First-principles data

crystal; symmetry; theory; unit cell volume [Å³]; number of formula units Z
YSc4In3N8; Pm; PBE; 201.1; 1